Simulation summary

K2Na2Nd4Nb2O13 (C2/c) by DFT-r2SCAN (remark: 4f moments left out) => net magnetic moment 0.00 μB/formula unit
orthorhombic Cu1 Ge3 Mg1 N5 (Cmcm) by DFT-r2SCAN => total spin moment 0.00 μB/formula unit
TeO3 (P21/m) by r2SCAN+rVV10 => magnetic moment 0.00 μB per formula unit
tetragonal cobaltous fluoride (P4<sub>2</sub>/mnm) by HSE03 (remark: other calculations of this phase find no net moment) => total magnetic moment 3.0 μB/formula unit
monoclinic In1 N5 Si1 Zr2 (P2<sub>1</sub>/c) by DFT-r2SCAN => magnetic moment 0.00 μB per formula unit
orthorhombic Na1 Nd1 O6 Ti2 (Cmcm) by DFT-r2SCAN (remark: 4f moments left out) => total spin moment 0.00 μB per formula unit
tetragonal Fe3 Hf1 Ta2 (P4/mmm) by TPSS => magnetic moment 1.94 μB/formula unit
tetragonal Mn1 Nb2 Pt9 (P4/mmm) by DFT-r2SCAN (remark: another spin order may be lower) => magnetic moment 5.06 μB per formula unit